Compound, Space group, System, Functional, Remark, Result
monoclinic MnNiGd2Ca2O8, Cm, -, r2SCAN+U, -, volume 12.1 Å³/atom
monoclinic ordered Cd0.5Zn0.5O, P2, "Y_Zn (site 2 of 2), 1 of 6 replaced", revTPSS, doubtful: it includes the strain energy of another functional's geometry, substitution energy -4.44 eV
orthorhombic Mo2Nb2SrK3O12, Fdd2, "double counting: following, bands: pbesol, kelvin: 600", "PBEsol+DMFT at 600 K, paramagnetic", -, "paramagnet's gap by DMFT 0.0 eV; mass enhancement by DMFT 1.40; electronic heat capacity coefficient γ by DMFT, per formula unit 23.0 mJ/(mol K²); paramagnet's largest lasting local moment along one axis by DMFT 0.43 μB; largest instantaneous local moment along one axis by DMFT 1.69 μB"
Ta5Al3C, P63/mcm, "(10-11) surface, ending in half a plane of TaAl over TaAl and TaAl", r²SCAN, -, work function 4.21 eV
tetragonal PtLa2BaO5, P4/mbm, Va_Pt, r2SCAN with HSE06 band edges, further charges may be stable, zero phonon line (electron capture at charge -1) 3.11 eV; relaxation energy (electron capture at charge -1) 0.56 eV; mean phonon energy (electron capture at charge -1) 72 meV; lower bound on the Huang Rhys factor (electron capture at charge -1) 7.8; classical barrier to nonradiative capture (electron capture at charge -1) 2.92 eV; emission peak if radiative (electron capture at charge -1) 2.55 eV
trigonal Cd3Y2La, P-3m1, -, WC, doubtful: it includes the strain energy of another functional's geometry, formation energy -0.34 eV/atom
tetragonal Al4Zn3Sr2Ge, P-4m2, -, r²SCAN, -, absorption of a small sphere in water (400 to 700 nm) 12 μm²/μm³; absorption of a small sphere in water (700 to 1350 nm) 6.5 μm²/μm³
15R-silicon carbide(11-20) slab, -, terminated by SiC over SiC, r²SCAN, -, filled surface states above valence top 0.42 eV; empty surface states below conduction bottom 0.78 eV; tensile surface stress averaged over directions -1.2 N/m